First-principles data

Calculations on Mg on Ga's site in perovskite YGaO3 (Pnma) with r2SCAN with HSE06 band edges yield a (−1/0) defect level above the top of the valence band of 0.87 eV and a (−1/0) defect level below the bottom of the conduction band of 4.95 eV.

Calculations on the complex formed by a germanium monovacancy and a fluorine-on-oxygen substitution (VGe–FO) in rutile germanium oxide (P4_2/mnm) with DFT-HSE06 (remark: F_O–v_Ge can rearrange into a lower defect) yield a (−3/−2) defect level above the top of the valence band of 1.78 eV and a (−3/−2) defect level below the bottom of the conduction band of 1.95 eV.

Calculations on a germanium monovacancy (VGe) in skutterudite Co2Ge3S3 (18f site at (0.01, 0.84, 0.34)) with r2SCAN with HSE06 band edges (remark: further charges may be stable) yield a (−2/−1) defect level above the top of the valence band of 0.12 eV, a (−2/−1) defect level below the bottom of the conduction band of 1.07 eV, a (−3/−2) defect level above the top of the valence band of 1.09 eV and a (−3/−2) defect level below the bottom of the conduction band of 0.10 eV.

Calculations on the complex formed by a nitrogen-on-oxygen substitution and a gallium-on-tin substitution (NO–GaSn) in rutile stannic oxide with PBE0 (remark: Ga_Sn–N_O(+3) has rearranged away from the named sites) yield a (−1/+3) defect level above the top of the valence band of 2.11 eV.

Calculations on an indium-on-cadmium substitution (InCd) in Cd3BeS4 (I-42m) (4d position, fractional coordinates 0, 0.5, 0.25) with DFT-HSE06 (remark: further charges may be stable) yield a (0/+1) defect level above the top of the valence band of 2.67 eV and a (0/+1) defect level below the bottom of the conduction band of 0.04 eV.

With DFT-HSE06, we obtain for interstitial Pd in monoclinic HfO2 (P21/c) a (+1/+2) defect level above the top of the valence band of 2.92 eV, a (+1/+2) defect level below the bottom of the conduction band of 2.80 eV, a (0/+1) defect level above the top of the valence band of 3.15 eV, a (0/+1) defect level below the bottom of the conduction band of 2.56 eV, a (−2/0) defect level above the top of the valence band of 4.99 eV and a (−2/0) defect level below the bottom of the conduction band of 0.72 eV.

With r2SCAN with HSE06 band edges, we obtain for a native scandium interstitial (Sc_i) in delafossite AgScO2 (R-3m) a (−1/0) defect level above the top of the valence band of 2.87 eV, a (−1/0) defect level below the bottom of the conduction band of 0.64 eV, a (−2/−1) defect level above the top of the valence band of 3.26 eV, a (−2/−1) defect level below the bottom of the conduction band of 0.25 eV, a (−3/−2) defect level above the top of the valence band of 3.26 eV and a (−3/−2) defect level below the bottom of the conduction band of 0.25 eV.

Calculations on Ge vacancy in CaMgGe2O6 (C2/c) with r2SCAN with HSE06 band edges yield a (−2/−1) defect level above the top of the valence band of 3.31 eV, a (−2/−1) defect level below the bottom of the conduction band of 1.86 eV, a (−3/−2) defect level above the top of the valence band of 3.38 eV, a (−3/−2) defect level below the bottom of the conduction band of 1.79 eV, a (−4/−3) defect level above the top of the valence band of 3.56 eV and a (−4/−3) defect level below the bottom of the conduction band of 1.61 eV.

Calculations on strontium on the tin site (SrSn) in strontium tin oxide (Imma) with r2SCAN with HSE06 band edges (remark: further charges may be stable; The perfect crystal gains by a distortion that a defect or a carrier set off in another calculation, so it is probably unstable at 0 K, and these numbers are for the undistorted form) yield a (−2/−1) defect level above the top of the valence band of 1.44 eV and a (−2/−1) defect level below the bottom of the conduction band of 2.03 eV.

With DFT-HSE06, we obtain for a fluorine-on-oxygen substitution (FO) in YSc3O6 (P2_1/m) (at (0.12, 0.25, 0.96) on a 2e lattice site) a (0/+1) defect level above the top of the valence band of 4.23 eV and a (0/+1) defect level below the bottom of the conduction band of 0.04 eV.

Calculations on a silicon-on-vanadium substitution (Si_V) in IrV3O9 (C2/c) (8f site at (0.12, 0.1, 0.18)) with r2SCAN with HSE06 band edges (remark: further charges may be stable) yield a (−1/0) defect level above the top of the valence band of 0.45 eV and a (−1/0) defect level below the bottom of the conduction band of 1.22 eV.

Calculations on indium on the zinc site (InZn) in AgZnInSe3 (Cm) with DFT-HSE06 yield a (0/+1) defect level above the top of the valence band of 0.94 eV and a (0/+1) defect level below the bottom of the conduction band of 0.01 eV.

Calculations on O vacancy in BaSb2O6 (P-31m) with r2SCAN with HSE06 band edges yield a (+1/+2) defect level above the top of the valence band of 2.55 eV, a (+1/+2) defect level below the bottom of the conduction band of 2.27 eV, a (0/+1) defect level above the top of the valence band of 2.67 eV, a (0/+1) defect level below the bottom of the conduction band of 2.16 eV, a (−1/0) defect level above the top of the valence band of 4.45 eV and a (−1/0) defect level below the bottom of the conduction band of 0.38 eV.

With r2SCAN with HSE06 band edges, we obtain for a native tantalum interstitial (Ta_i) in aluminium tantalate (C2/m) a (+1/+2) defect level above the top of the valence band of 3.84 eV, a (+1/+2) defect level below the bottom of the conduction band of 1.91 eV, a (0/+1) defect level above the top of the valence band of 4.59 eV, a (0/+1) defect level below the bottom of the conduction band of 1.15 eV, a (−1/0) defect level above the top of the valence band of 5.03 eV and a (−1/0) defect level below the bottom of the conduction band of 0.71 eV.

With DFT-HSE06, we obtain for a bromine-on-sulfur substitution (BrS) in indium(II) sulfide (Pnnm) (remark: further charges may be stable) a (0/+1) defect level above the top of the valence band of 2.17 eV and a (0/+1) defect level below the bottom of the conduction band of 0.03 eV.

With r2SCAN+rVV10 with HSE06 band edges, we obtain for a native fluorine interstitial (F_i) in Ca5Bi3F (I4/mcm) a (−1/0) defect level above the top of the valence band of 0.01 eV and a (−1/0) defect level below the bottom of the conduction band of 0.42 eV.

With DFT-r2SCAN, we obtain for a zirconium–oxygen divacancy (VZr–VO) in hafnium zirconate (Pc) (long-range-ordered alloy) (remark: v_O–v_Zr(-6) may not be converged) a (−6/−4) defect level above the top of the valence band of 4.71 eV.

Calculations on a zirconium monovacancy (VZr) in orthorhombic calcium zirconium oxide (Pnma) with r2SCAN with HSE06 band edges yield a (−4/−3) defect level above the top of the valence band of 1.80 eV and a (−4/−3) defect level below the bottom of the conduction band of 3.84 eV.

Calculations on a nitrogen-on-oxygen substitution (NO) in tetragonal lanthanum oxide fluoride with DD-RSH-CAM yield a (−1/0) defect level above the top of the valence band of 3.51 eV and a (−1/0) defect level below the bottom of the conduction band of 4.55 eV.

Calculations on a native tellurium interstitial (Te_i) in gamma-tellurium(IV) oxide (P2_12_12_1) with DD-RSH-CAM yield a (+2/+4) defect level above the top of the valence band of 2.22 eV, a (+2/+4) defect level below the bottom of the conduction band of 2.95 eV, a (0/+2) defect level above the top of the valence band of 3.02 eV, a (0/+2) defect level below the bottom of the conduction band of 2.15 eV, a (−2/0) defect level above the top of the valence band of 3.73 eV and a (−2/0) defect level below the bottom of the conduction band of 1.44 eV.

Calculations on a tin-on-indium substitution (SnIn) in calcium indium oxide (Fd-3m) with DD-RSH-CAM yield a (0/+1) defect level above the top of the valence band of 4.89 eV and a (0/+1) defect level below the bottom of the conduction band of 0.05 eV.

Calculations on an interstitial hydrogen atom (H_i) in chalcopyrite copper indium selenide (I-42d) with DFT-HSE06 yield a (0/+1) defect level above the top of the valence band of 0.86 eV and a (0/+1) defect level below the bottom of the conduction band of 0.00 eV.

Calculations on a carbon-on-arsenic substitution (CAs) in BeZnGe2As4 (I-4) with DD-RSH-CAM yield a (−1/0) defect level above the top of the valence band of 0.03 eV and a (−1/0) defect level below the bottom of the conduction band of 1.31 eV.

Calculations on Al on Zn's site next to Cl on Te's site in ZnTe (F-43m) with DFT-HSE06 (remark: the host may rearrange around Al_Zn–Cl_Te(0); Al_Zn–Cl_Te can rearrange into a lower defect) yield a (0/+2) defect level above the top of the valence band of 1.35 eV and a (0/+2) defect level below the bottom of the conduction band of 0.88 eV.

Calculations on a gallium-on-beryllium substitution (GaBe) in alpha-beryllium diiodide (Ibam) with DFT-HSE06 yield a (0/+1) defect level above the top of the valence band of 2.13 eV, a (0/+1) defect level below the bottom of the conduction band of 2.65 eV, a (−1/0) defect level above the top of the valence band of 2.29 eV and a (−1/0) defect level below the bottom of the conduction band of 2.48 eV.

Calculations on a beryllium-on-boron substitution (BeB) in Ba3Al(BO3)3 (R-3) with DFT-HSE06 (remark: further charges may be stable) yield a (−1/+1) defect level above the top of the valence band of 1.38 eV and a (−1/+1) defect level below the bottom of the conduction band of 4.96 eV.

With r2SCAN with HSE06 band edges, we obtain for a tungsten monovacancy (VW) in tetragonal barium tungsten oxide a (−3/−1) defect level above the top of the valence band of 3.78 eV and a (−3/−1) defect level below the bottom of the conduction band of 2.54 eV.

Calculations on the complex formed by a zirconium-on-aluminum substitution and a hafnium-on-aluminum substitution (ZrAl–HfAl) in α-aluminium oxide with DFT-r2SCAN (remark: some electrons of Hf_Al–Zr_Al(-3) may be the host's own) yield a (−3/−2) defect level above the top of the valence band of 7.28 eV.

Calculations on a praseodymium-on-strontium substitution (PrSr) in Sr2ZnO3 (Pnma) (Wyckoff site 4c, atomic coordinates 0.09, 0.25, 0.22) with r2SCAN with HSE06 band edges (remark: 4f levels left out) yield a (0/+1) defect level above the top of the valence band of 4.27 eV and a (0/+1) defect level below the bottom of the conduction band of 0.03 eV.

Calculations on an aluminum-on-germanium substitution (AlGe) in BaCu2GeSe4 (P3_121) with r2SCAN+rVV10 with HSE06 band edges yield a (−1/0) defect level above the top of the valence band of 0.06 eV and a (−1/0) defect level below the bottom of the conduction band of 1.61 eV.

With r2SCAN with HSE06 band edges, we obtain for a chlorine-on-oxygen substitution (ClO) in MgPt3O6 (Cmmm) (Wyckoff position 4j (0, 0.15, 0.5)) (remark: further charges may be stable) a (0/+1) defect level above the top of the valence band of 1.20 eV and a (0/+1) defect level below the bottom of the conduction band of 0.13 eV.

Calculations on the complex formed by sulfur at a substitutional site and oxygen at a substitutional site (SC–OC) in cubic diamond (carbon) with DFT-HSE06 (remark: O_C–S_C(-1) has rearranged away from the named sites; O_C–S_C(-2) has rearranged away from the named sites) yield a (−2/−1) defect level above the top of the valence band of 5.18 eV and a (−2/−1) defect level below the bottom of the conduction band of 0.13 eV.